Q: What does r2SCAN+rVV10 give for PdH2S4O14 (space group P21/c)?
A: The phonon entropy S$_{ph}$(50 K) is 40 J/(mol K), the phonon entropy S$_{ph}$(100 K) is 109 J/(mol K), the phonon entropy S$_{ph}$(200 K) is 237 J/(mol K), the phonon entropy S$_{ph}$(298 K) is 346 J/(mol K), the phonon entropy S$_{ph}$(600 K) is 605 J/(mol K) and the phonon entropy S$_{ph}$(1000 K) is 836 J/(mol K).

Task: estimate the r2SCAN+rVV10 result for Ba2ScAlSe5 (space group Cmc21).
Answer: phonon entropy S$_{ph}$(50 K) 47.7 J/(mol K), phonon entropy S$_{ph}$(100 K) 132.3 J/(mol K), phonon entropy S$_{ph}$(200 K) 258.3 J/(mol K), phonon entropy S$_{ph}$(298 K) 340.2 J/(mol K), phonon entropy S$_{ph}$(600 K) 493.2 J/(mol K) and phonon entropy S$_{ph}$(1000 K) 606.6 J/(mol K)